crystal & symmetry & theory & result \\
\hline
Ta$_{2}$O$_{3}$(SeO$_{4}$)$_{2}$ & No. 166 & r2SCAN+rVV10 & theoretical direct-gap volume deformation potential a$_{V}$ -0.45 eV; bulk modulus (K) 51.1 GPa \\
SrCeCuSe4 & P21/m & r2SCAN+rVV10 & electronic density of states at the Fermi level N(E$_{F}$) 0.52 per eV per atom \\
Mn$_{3}$C (trimanganese carbide) & No. 62 & DFT (r2SCAN) & Mn-3d N(E$_{F}$) per eV per Mn atom 0.58; C-2p N(E$_{F}$) per eV per C atom 0.14 \\
NiPS$_{3}$ (nickel hexathiohypodiphosphate) & No. 12 & r2SCAN+rVV10 & effective mass of electrons 3.50 m0 \\